HSE06 hybrid DFT predicts that ZnInGaSe2STe in P1 has a unit cell volume of 190.3 Å³, a number of formula units Z of 1 and a volume per atom of 27.18 Å³.